BiPO4 [P21/m, no. 11], (101) slab, O-terminated, with O and BiP beneath by r2SCAN meta-GGA -> filled surface-state level above Ev 0.50 eV, lowest empty surface level below the bottom of the conduction band 0.36 eV, directionally averaged tensile surface stress 1.1 N/m
Y6MnSi2S14 [P3, no. 143], temp. 300 K by r2SCAN meta-GGA -> lattice thermal conductivity 1.9 W/(m·K), phonon thermal conductivity of the isotopically pure crystal 1.9 W/(m·K), lattice thermal conductivity κL for 100 nm grains 1.4 W/(m·K), lattice thermal diffusivity (D_lat) 1.1 mm²/s, constant-volume heat capacity 1.77 MJ/(m³ K), heat-capacity-weighted relative anharmonic linewidth (% of phonon frequency) 2.0
ScAgLi2 [Fm-3m, no. 225], lattice parameters set to ScAgZn2 values by HSE06 hybrid DFT -> computed bandgap energy 0.00 eV
AgVAs2S6 [P1, no. 1] by DFT (HSE06) -> energy gap Eg of the HSE06 starting point for one-shot GW 1.74 eV
BaY2Te4 [Cm, no. 8] by r²SCAN+rVV10 -> formation energy -1.78 eV atom⁻¹
MnCo2NiGa4 [R-3m, no. 166] by r2SCAN meta-GGA -> EFG Vzz (Mn) -0.64 ×10²¹ V/m², EFG asymmetry (Mn) 0.00, magnitude of e²qQ/h at the Mn site 5.08 MHz, Mn NQR frequency ν_NQR (highest line) 1.52 MHz, EFG Vzz (Co) 0.64 ×10²¹ V/m², EFG asymmetry (Co) 0.00
Hf2Nb9Tc [Pmma], (100) surface by r2SCAN meta-GGA -> E_vac − EF 4.54 eV
Mg2Ir [I4/mmm, no. 139] by r2SCAN meta-GGA -> unscreened plasma energy of the conduction electrons 5.22 eV, minimum Drude plasma frequency over polarization directions 4.74 eV, lowest plasmon energy 12.60 eV, Q_LSP (−ε′/ε″) at 633 nm 0.44, absorptance averaged over the solar spectrum in the opaque limit 44 %, luminous transmittance of a 10 nm thick film 32 %
Rb2KNiF6 [I4/mmm] by r²SCAN+U -> occupation n_4p per Rb atom 6.0, occupied Rb 4p band center relative to the valence band maximum -8.45 eV, occupation n_3p per K atom 6.0, occupied K 3p band center relative to the valence band maximum -10.70 eV, occupation n_3d per Ni atom 7.9, occupied Ni 3d band center relative to the valence band maximum -3.27 eV
Rb3Na3ZnF8 [R-3m, no. 166] by r2SCAN meta-GGA -> occupation n_4p per Rb atom 6.0, occupied Rb 4p band center relative to the valence band maximum -8.26 eV, occupation n_3d per Zn atom 10, occupied Zn 3d band center relative to the valence band maximum -2.62 eV, occupation n_2p per F atom 5.8, occupied F 2p band center relative to the valence band maximum -1.44 eV
LaMg2NbN4 [Pmn21, no. 31] by HSE06 hybrid DFT -> computed Eg^dir 3.75 eV, computed band gap with SOC 3.49 eV
ordered Mg0.5Zn0.5Pd7 [P4/mmm, no. 123] by r2SCAN meta-GGA -> occupation n_4d per Pd atom 9.3, centroid of the occupied Pd 4d PDOS (EF = 0) -2.53 eV, occupation n_3d per Zn atom 10, centroid of the occupied Zn 3d PDOS (EF = 0) -6.91 eV